Task: estimate the HISS result for Au2 Ca1 La1 Pb2 in P-3m1.
Answer: unit cell volume (6 atoms) 157.4 Å³

Q: What does r²SCAN give for KMg4As3 in P4/mmm?
A: The unit cell volume (Z = 1) is 203.5 Å³.

Q: What does MACE-MPA-0 (machine-learned potential) give for Al3 Ga1 Mg3 O12 Zn3 in Cm?
A: The unit cell volume (44 atoms) is 485.1 Å³.

Task: estimate the r²SCAN result for Cu2 S3 Sn1 in Cc.
Answer: unit cell volume 479.5 Å³ and number of atoms in the cell 24

Task: estimate the r²SCAN result for Co1 Ga5 O9 in C2/m.
Answer: unit cell volume (60 atoms) 615.0 Å³ and volume per atom 10.25 Å³

Task: estimate the PET-OMat-S (machine-learned potential) result for Ge2 Mn1 Ni1 Sr1 in I-4m2.
Answer: unit cell volume (10 atoms) 178.8 Å³

Task: estimate the DFT-LDA result for hexagonal Na3Sb in P63/mmc.
Answer: unit cell volume 219.3 Å³ and number of formula units Z 2

Task: estimate the rVV10 result for Ga4Te3S in Cm.
Answer: unit cell volume 469.1 Å³ and number of atoms in the cell 16

Q: What does PET-OMat-S (machine-learned potential) give for hexagonal FeGe?
A: The unit cell volume (6 atoms) is 86.43 Å³.

Task: estimate the PBE+U result for Ca2 Cr1 O6 Sb1 in P21/m.
Answer: unit cell volume (20 atoms) 239.4 Å³ and volume per atom 11.97 Å³

Q: What does HSE give for Ca1 O4 Sc2 in Pnma?
A: The unit cell volume is 328.4 Å³ and the number of atoms in the cell is 28.

Q: What does r²SCAN give for MnCo4Be in P4/nmm?
A: The unit cell volume is 126.8 Å³, the number of atoms in the cell is 12 and the volume per atom is 10.57 Å³.

Q: What does optB88-vdW give for Ag1 Br4 Cu2 K1 in I222?
A: The unit cell volume is 449.5 Å³ and the number of atoms in the cell is 16.

Q: What does GGA-PBE give for C1 N5 Ta6 in P2/m?
A: The unit cell volume is 131.8 Å³ and the number of formula units Z is 1.

Q: What does r²SCAN give for Ga1 Lu2 Ni2 in Immm?
A: The unit cell volume (10 atoms) is 172.3 Å³.

Q: What does r2SCAN+D4 give for Ag1 Ca2 I6 Li1 in R3?
A: The unit cell volume (hexagonal axes) is 1070 Å³ and the number of atoms in the cell is 30.

Q: What does r2SCAN+rVV10 give for In4SnSb2Se in I-42m?
A: The unit cell volume (Z = 2) is 538.1 Å³.

Task: estimate the GGA-PBE result for BaSrHf2O6 in P4/mmm.
Answer: unit cell volume 144.6 Å³ and number of atoms in the cell 10

Task: estimate the r²SCAN result for Cs1 I4 Li2 Tl1 in P-4m2.
Answer: unit cell volume 305.0 Å³, number of formula units Z 1 and volume per atom 38.12 Å³

Task: estimate the r²SCAN result for F6 Nb1 Zn1 in P-1.
Answer: unit cell volume (Z = 1) 109.4 Å³

Task: estimate the HSE result for Be1 Bi4 Cd1 Sn2 in I-4.
Answer: unit cell volume 546.4 Å³ and number of formula units Z 2

Task: estimate the HSE result for Ag1 Cd1 Ga1 Te3 in P1.
Answer: unit cell volume (6 atoms) 194.4 Å³

Task: estimate the r2SCAN+U result for Ba2 Mn1 O6 Tc1 in Fm-3m.
Answer: unit cell volume 542.8 Å³ and number of atoms in the cell 40

Q: What does optB88-vdW give for In1 S1 Sc3 Te5 in Cm?
A: The unit cell volume is 616.4 Å³ and the number of atoms in the cell is 20.